DFT results

When the (100) surface of TaAsO5 (space group P4/n) (13.3 Å film) is calculated with r²SCAN+D3(BJ), the E_vac − E_CBM is 5.07 eV.
When the (111) surface of YSc5N6 (space group C2/m) (YScN2 termination above Sc2N2, from the bulk band edges) is calculated with DFT (r2SCAN), the E_vac − E_CBM is 2.79 eV.
We ran hybrid DFT (HSE06) on the (131) surface of Sr5CaSe6 (space group C2/m) (Sr5CaSe6 termination above Sr5CaSe6, from the bulk band edges) and found that its E_vac − E_CBM is 2.02 eV.
When the (010) surface of Ag2HgSiSe3Te (space group Cm) (slab thickness = 16.7 Å) is calculated with DFT (r2SCAN), the E_vac − E_CBM is 4.82 eV.
When a free-standing 2D crystal of Zr4S5SeTe2 (space group Pm) (2-layer stack) is calculated with r²SCAN+D3(BJ) (remark: doubtful), the E_vac − E_CBM is 5.17 eV.
When the (0001) surface of geikielite (MgTiO3) (space group R-3) (ending in Mg over 3 O, from the bulk band edges) is calculated with hybrid DFT (HSE06), the E_vac − E_CBM is 1.50 eV.
When the (001) surface of Ag2F5 (space group P-1) (ending in F over F and 2 Ag, from the bulk band edges) is calculated with DFT (r2SCAN), the E_vac − E_CBM is 7.54 eV.
We ran hybrid DFT (HSE06) on the (100) surface of Pb4ZrTi3O12 (space group I4mm) (a half layer of Pb4O4 termination above ZrTi3O8, from the bulk band edges) and found that its E_vac − E_CBM is 2.39 eV.
When the (001) surface of ordered Sb2Se0.75S2.25 (space group P-1) (Se termination above S, 2 Sb, 2 S and 2 S, from the bulk band edges) is calculated with hybrid DFT (HSE06), the E_vac − E_CBM is 4.02 eV.
We ran hybrid DFT (HSE06) on the (110) surface of K2PdP2 (space group Cmcm) (ending in K over P, from the bulk band edges) and found that its E_vac − E_CBM is 0.45 eV.
When the (20-1) surface of TaNbO5 (space group Cc) (ending in O over O, O, Ta, half a plane of O and Nb, from the bulk band edges) is calculated with DFT (r2SCAN), the E_vac − E_CBM is 6.24 eV.
We ran DFT (r2SCAN) on the (010) surface of Cs4Zn3F10 (space group Cmce) (CsF termination above Zn, from the bulk band edges) and found that its E_vac − E_CBM is 0.38 eV.
When the (100) surface of BaVAs2O8 (space group C2/m) (slab thickness = 8.2 Å) is calculated with DFT (r2SCAN), the E_vac − E_CBM is 5.91 eV.
We ran hybrid DFT (HSE06) on the (31-1) surface of RbLiMoO4 (space group Cc) (O termination above O, from the bulk band edges) and found that its E_vac − E_CBM is 2.11 eV.
We ran r²SCAN+D3(BJ) on the (010) surface of SrYAuSe3 (space group P21/m) (6.1 Å film) and found that its E_vac − E_CBM is 3.26 eV.
We ran DFT (r2SCAN) on the (001) surface of LaBi2O4I (space group P4/mmm) (a half layer of I termination above Bi, from the bulk band edges) and found that its E_vac − E_CBM is 5.32 eV.
We ran hybrid DFT (HSE06) on the (001) surface of Mg2HgCdSe4 (space group I-42m) (ending in Hg (out of HgCd) over 2 Se, from the bulk band edges) and found that its E_vac − E_CBM is 4.37 eV.
When the (110) surface of HfO2 (space group C2/m) (slab thickness = 8.9 Å) is calculated with DFT-LDA, the E_vac − E_CBM is 3.15 eV. Experimentally, HfO2 (phase not stated) has a surface electron affinity of 2.5 eV.
We ran mBEEF on the (100) surface of K2PtSb2 (space group Cmcm) (13.8 Å film) and found that its E_vac − E_CBM is 2.54 eV.
When the (10-11) surface of TiVO3 (space group R-3) (O termination above V, from the bulk band edges) is calculated with r²SCAN+U, the E_vac − E_CBM is 2.85 eV.
When the (110) surface of BiAsSe (space group Pnma) (3.5 Å film) is calculated with DFT (r2SCAN), the E_vac − E_CBM is 4.63 eV.
When the (001) surface of PbBiO(AsO4) (space group C2/m) (O termination above As, from the bulk band edges) is calculated with DFT (r2SCAN), the E_vac − E_CBM is 5.04 eV.
When the (10-1) surface of CoInTiS3 (space group P2_1/m) (In termination above S, from the bulk band edges) is calculated with hybrid DFT (HSE06), the E_vac − E_CBM is 3.76 eV.
We ran hybrid DFT (HSE06) on the (110) surface of CuAlTeS (space group Cc) (Cu termination above Te and Cu, from the bulk band edges) and found that its E_vac − E_CBM is 3.07 eV.
We ran hybrid DFT (HSE06) on the (01-12) surface of 33R-SiC (space group R3m) (C termination above Si, C, Si (out of SiC) and C, from the bulk band edges) and found that its E_vac − E_CBM is 3.70 eV. Measurements on SiC (4H, P63mc) find a surface electron affinity of 3.2 eV.
When the (10-10) surface of Y6MnSi2S14 (space group P3) (a half layer of Mn termination above S, from the bulk band edges) is calculated with DFT (r2SCAN), the E_vac − E_CBM is 3.12 eV.
When the (100) surface of CuN3 (space group I4_1/amd) (CuN3 termination above N, from the bulk band edges) is calculated with hybrid DFT (HSE06), the E_vac − E_CBM is 3.10 eV.
We ran DFT (PBEsol) on the (010) surface of BaHOBr (space group Pnma) (slab thickness = 8.6 Å) and found that its E_vac − E_CBM is 2.07 eV.
We ran hybrid DFT (HSE06) on the (110) surface of YGaO3 (space group C2/c) (O termination above Y, from the bulk band edges) and found that its E_vac − E_CBM is 2.30 eV.
We ran DFT (r2SCAN) on the (21-30) surface of stillwellite-type BaBPO5 (O termination above a half layer of O, BaP (out of Ba2BP2O2), O (out of 3 O), O (out of BO2), O, a half layer of O, BaBP (out of Ba2BP2O2), BO2, O, 3 O, O, BO (out of BO2) and BaP, from the bulk band edges) and found that its E_vac − E_CBM is 0.60 eV.
When a sheet of Sn3S2Se4 (space group C2/m) (1 layer) is calculated with r²SCAN+D3(BJ), the E_vac − E_CBM is 5.18 eV.
When the (100) surface of Y2SnSe4 (space group C2/m) (ending in half a plane of Sn over Se, from the bulk band edges) is calculated with r²SCAN+rVV10, the E_vac − E_CBM is 3.68 eV.